{"compound": "SrMg2Ga2N4", "space_group": "P4/m", "method": "r2SCANh", "formation enthalpy [eV atom⁻¹]": -0.8}
{"compound": "Ta8Ir", "space_group": "I4/mmm", "method": "optB88-vdW", "remark": "doubtful: it includes the strain energy of another functional's geometry", "formation enthalpy [eV atom⁻¹]": -0.2}
{"compound": "Hg2Y2TlKTe6", "space_group": "Pmmn, no. 59", "method": "r2SCAN", "formation enthalpy [eV atom⁻¹]": -1.0}
{"compound": "Zn6S4SeTe", "space_group": "P3m1, no. 156", "method": "WC", "remark": "doubtful: it includes the strain energy of another functional's geometry", "formation enthalpy [eV atom⁻¹]": -0.7}
{"compound": "UCuTlTe3", "space_group": "Cmcm, no. 63", "method": "r2SCAN+rVV10", "formation enthalpy [eV atom⁻¹]": -0.7}
{"compound": "Zn3AgBa2Ge4", "space_group": "P-4m2, no. 115", "method": "r2SCAN", "formation enthalpy [eV atom⁻¹]": -0.4}
{"compound": "ordered Hg0.8Cd0.2S", "space_group": "I-4m2, no. 119", "method": "LDA", "formation enthalpy [eV atom⁻¹]": -0.4}
{"compound": "La2CaN2", "space_group": "Immm, no. 71", "method": "r2SCAN", "formation enthalpy [eV atom⁻¹]": -1.1}
{"compound": "half-Heusler SnPdHf", "method": "BEEF-vdW, with its ensemble's spread", "formation enthalpy [eV atom⁻¹]": -0.6}
{"compound": "AgBaP", "space_group": "P2_13, no. 198", "method": "r2SCAN+rVV10", "formation enthalpy [eV atom⁻¹]": -0.8}
{"compound": "PbSnWO6", "space_group": "P-31c", "method": "r2SCAN", "formation enthalpy [eV atom⁻¹]": -1.9}
{"compound": "CaLa2Zn", "space_group": "P4/mmm", "method": "HSE06", "formation enthalpy [eV atom⁻¹]": -0.2}